Computed values

Pb15RuTe24 (P1) by r2SCAN+rVV10 => cell volume 1332 Å³, number of formula units Z 1